At the r2SCAN + spin-orbit coupling level, Mg$_3$PN (P4/mbm) shows a Seebeck tensor component S$_{cc}$ at 900 K without doping of -843 μV K⁻¹.
At the LAK level, Zn$_3$S$_2$Te (P6$_3$mc) (remark: doubtful: it includes the strain energy of another functional's geometry) shows a formation energy per atom of -0.86 eV per atom.
According to r2SCAN, Ni$_6$Fe$_6$CoMn$_3$ (I4mm) (-1.5% axial strain in the [001] direction) (remark: doubtful) has a strain energy of 1.346 meV per atom and a tension-positive uniaxial stress of -2.265 GPa.
According to r2SCAN, AlGa$_3$O$_3$ (C2/m) has a crystal density of 5.45 g cm⁻³, a decomposition energy (negative if stable) of 70 meV per atom, an atomization energy per atom of 4.82 eV per atom and an electronic density of states at the Fermi level N(E$_F$) of 0.11 per eV per atom.
At the PBEsol level, ZnCuS$_2$O$_8$ (C2/m) shows a magnetization M of 0.08 μB/atom.
At the r2SCAN level, RuLaSbO (P4/nmm) shows an intensity reflection coefficient at 450 nm of 41 %, an intensity reflection coefficient at 550 nm of 40 %, an intensity reflection coefficient at 633 nm of 52 % and an intensity reflection coefficient at 650 nm of 53 %.
According to r2SCAN+rVV10, AlZr$_4$C$_3$ (P6$_3$/mmc) has a theoretical band gap of 0.00 eV.
According to r2SCAN, HfScP$_2$ (I4$_1$/amd) has a lightness in the CIE L*a*b* color space of 64, a CIELAB a* (+ red, − green) of -2, a b* (CIELAB color) of -4 and a CIELAB chroma of 5.
According to r2SCAN, ordered Sr$_{0.2}$Ca$_{0.8}$Zn (P4/mmm) has a σ$_{abs}$/V for a small spherical nanoparticle in water at λ = 400–700 nm of 33 μm²/μm³ and a σ$_{abs}$/V for a small spherical nanoparticle in water at λ = 700–1350 nm of 7.4 μm²/μm³.
At the HSE06 + spin-orbit coupling level, costibite (CoSbS) shows a 300 K conductivity-to-relaxation-time ratio (undoped) of 2.2e-05 ×10¹⁸ per Ω m s, a 600 K conductivity-to-relaxation-time ratio (undoped) of 0.021 ×10¹⁸ per Ω m s and a 900 K conductivity-to-relaxation-time ratio (undoped) of 0.28 ×10¹⁸ per Ω m s.
According to a learned potential, amorphous Si74Al21Ti5 oxynitride with 17% N has a density (d) of 2.503 g cm⁻³, a number density n of 73.675 atoms/nm³ and a coordination number averaged over all cations of 4.054.
At the r2SCAN level, PaPdS$_3$ (P2$_1$/c) shows an energy above the convex hull of 67 meV per atom, an atomization energy per atom of 5.15 eV per atom, a crystal density of 6.45 g cm⁻³ and a heat of formation with spin-orbit effects included of -1.285 eV per atom.